Computed values

PBEsol+DMFT gives orthorhombic Fe$_{3}$CoB$_{2}$ in Fmm2 an electronic specific heat coefficient C$_{el}$/T of 85.08 mJ/(mol K²).
r2SCAN meta-GGA predicts that CaFe2Ni3 in P6/mmm has an energy above the convex hull of 31 meV/atom, a cohesive energy (E$_{coh}$) of 4.31 eV atom⁻¹, an electronic DOS g(E$_{F}$) of 0.37 per eV per atom, a bare Sommerfeld coefficient of 5.16 mJ/(mol K²) and a crystal density of 6.39 g/cc.
r2SCAN meta-GGA predicts that orthorhombic ordered Hf$_{0.75}$Ti$_{0.25}$ in Pmm2 has an energy above the convex hull of 43 meV/atom, a cohesive energy (E$_{coh}$) of 5.91 eV atom⁻¹, an electronic DOS g(E$_{F}$) of 0.69 per eV per atom, a bare Sommerfeld coefficient of 1.63 mJ/(mol K²), a crystal density of 11.45 g/cc and a formation energy with SOC of 0.034 eV atom⁻¹.
PBEsol+DMFT predicts that tetragonal FePtP in P4/nmm has an electronic specific heat coefficient C$_{el}$/T of 8.448 mJ/(mol K²).
r2SCAN+rVV10 predicts that monoclinic VPoS$_{2}$ in C2/m has an energy above the convex hull of 51 meV/atom, a cohesive energy (E$_{coh}$) of 4.14 eV atom⁻¹, an electronic DOS g(E$_{F}$) of 0.38 per eV per atom, a bare Sommerfeld coefficient of 3.60 mJ/(mol K²), a crystal density of 5.74 g/cc and a formation energy with SOC of -0.765 eV atom⁻¹.
r2SCAN+rVV10 gives vacancy-ordered double perovskite cesium tin(IV) iodide (Cs2SnI6) a Cv (T = 50 K) of 162.0 J/(mol K), a Cv (T = 100 K) of 202.5 J/(mol K), a Cv (T = 200 K) of 218.7 J/(mol K), a Cv (T = 298 K) of 221.4 J/(mol K), a Cv (T = 600 K) of 224.1 J/(mol K) and a Cv (T = 1000 K) of 224.1 J/(mol K).
r2SCAN+rVV10 gives amorphous Zn18Ge5Te77 oxide (remark: a learned potential made the glass) a vibrational entropy S$_{vib}$ at 300 K of 2.92 k_B per atom and a zero-point energy per atom of 61.4 meV/atom.
DFT (PBEsol) predicts that cubic TiW$_{3}$ in Fm$\bar{3}$m has a lowest zone-centre optic mode frequency (negative when imaginary) of 160.6 cm^-1, a mean coefficient of linear thermal expansion at T = 300 K of 5.358 ppm/°C, a mode-averaged Grüneisen parameter at T = 300 K of 1.685, a heat capacity C$_{p}$ at 300 K of 96.08 J/(mol K) and an entropy S at T = 298.15 K of 126.28 J/(mol K).